rock-salt TiN in Fm-3m by PBE → unit-cell volume 76.59 Å³, number of formula units Z 4, volume per atom 9.573 Å³
Be2TiO4 in R-3, no. 148 by r2SCAN → unit-cell volume (hexagonal axes, 126 atoms) 1234 Å³, volume per atom 9.790 Å³